Q: What does PBEsol give for ScCuS2 (P3m1)?
A: The conventional cell volume (4 atoms) is 70.24 Å³.

Q: What does TPSS give for ScLiCs2Cl6 (Fm-3m, No. 225)?
A: The unit cell volume is 1112 Å³ and the number of atoms in the cell is 40.